{"compound": "TiHg", "space_group": "P4/nmm", "method": "HSE06", "volume of the conventional unit cell (Z = 2) [Å³]": 75.87, "volume per atom [Å³]": 18.97}
{"compound": "BaCuBiSe3", "space_group": "P21/m", "method": "PET-MAD-S 1.6 (machine-learned potential)", "unit cell volume [Å³]": 340.6, "number of atoms in the cell": 12}
{"compound": "SnSb2Se2Te2", "space_group": "Imm2", "method": "r²SCAN", "volume of the unit cell [Å³]": 440.4, "number of atoms in the cell": 14}
{"compound": "WTeMoO9", "space_group": "P3m1", "method": "GGA-PBEsol", "unit-cell volume [Å³]": 163.5, "number of atoms in the cell": 12}
{"compound": "Ga2GeO5", "space_group": "P-1", "method": "r²SCAN", "cell volume (32 atoms) [Å³]": 337.6}
{"compound": "TlBiTiSnO6", "space_group": "R3m", "method": "r²SCAN", "unit cell volume (hexagonal axes, 30 atoms) [Å³]": 410.4}
{"compound": "AgP2", "space_group": "P21/c", "method": "HSE06", "conventional cell volume (12 atoms) [Å³]": 237.5}
{"compound": "Pb4SO7", "space_group": "R3", "method": "GGA-PBEsol", "volume of the unit cell (hexagonal axes) [Å³]": 496.5, "number of formula units Z": 3}